DFT results

## Pd2PtSn2 (Cmc21)
r2SCAN meta-GGA results
resistivity–mean free path product along the worst axis: 24.9 ×10⁻¹⁶ Ω m²